Calculated properties

Task: estimate the DFT (PBEsol) result for Co1 Fe2 Si1 [C2/m, no. 12] (remark: doubtful: it relaxed to a cell whose proportions differ from the given one's by over 8%).
Answer: conventional cell volume (8 atoms) 85.63 Å³